First-principles data

crystal, space group, system, theory, remark, result
GaBiS₂, "P2/c, monoclinic", -, r²SCAN+rVV10, doubtful: it includes the strain energy of another functional's geometry, ΔHf -0.58 eV/atom
BaPdS₂, "Cmcm, orthorhombic", "(110) facet, 17.0 Å film", HSEsol, doubtful: it includes the strain energy of another functional's geometry, specific surface energy 0.39 J m⁻²
Sb2Se2Te, R-3m, +3% shear strain between [11-20] and [0001], HSE06+D3, -, average nearest-neighbor distance 2.847 Å; shortest Se nearest-neighbour distance 2.780 Å; largest Se–ligand distance in the first coordination shell 2.791 Å
AgHg₂InS₄, "I4̄2m, tetragonal", -, r²SCAN+SOC, "The undoped crystal's own electrons and holes change the coefficient by 10 μV/K or more up to 10¹⁹ per cm³ at 600 K and up to 10²⁰ at 900 K, and the second set's often at heavier doping and lower temperature too. Those values, of which some even have their sign reversed, hang on the gap, and on giving electrons and holes the same relaxation time. r2SCAN usually makes a gap too narrow. HSE06 gives these bands a gap of 0.90 eV", "σa/τ (undoped, 300 K) 0.010 ×10¹⁸ per Ω m s; σa/τ (undoped, 600 K) 0.30 ×10¹⁸ per Ω m s; σa/τ (undoped, 900 K) 1.1 ×10¹⁸ per Ω m s; σcc/τ at zero doping and T = 300 K 0.012 ×10¹⁸ per Ω m s; σcc/τ at zero doping and T = 600 K 0.35 ×10¹⁸ per Ω m s; σcc/τ at zero doping and T = 900 K 1.2 ×10¹⁸ per Ω m s"